r2SCAN predicts that NdPd2Pb2 (I4/mmm) (remark: not the ground state) has a unit cell volume of 250.0 Å³ and a number of formula units Z of 2. PBEsol predicts that gallium phosphate (No. 82) has a unit cell volume of 180.8 Å³, a number of atoms in the cell of 12 and a volume per atom of 15.07 Å³. AM05 gives Pb2SnSTe2 (Imm2) a unit cell volume (Z = 2) of 361.8 Å³. LDA gives antimony (No. 139) a unit cell volume of 53.91 Å³, a number of atoms in the cell of 2 and a volume per atom of 26.96 Å³.